Computed values

trigonal ZrNb2Si2C5 in P3m1, trigonal
functional: PBEsol+DMFT
Sommerfeld parameter γ: 10.44 mJ/(mol K²)

rhombohedral K3Be2F8 in R-3m, rhombohedral
functional: r²SCAN
ΔE_hull: 48 meV atom⁻¹
cohesion energy: 4.37 eV atom⁻¹
electronic DOS g(E_F): 0.97 per eV per atom
γ_band: 29.8 mJ/(mol K²)
theoretical density: 2.64 g/cm³